CuPdLiSb (space group F-43m, no. 216)
functional: DFT-r2SCAN
volume: 15.4 Å3/atom